1. holmium orthoferrite (HoFeO3): r2SCAN+U (remark: 4f moments left out) log moment slope with log volume 0.12, hydrostatic bulk modulus 198 GPa